Calculated properties

PBE+D3(BJ) predicts that BaCO3 (R3m) has a unit cell volume (hexagonal axes) of 227.7 Å³ and a number of atoms in the cell of 15.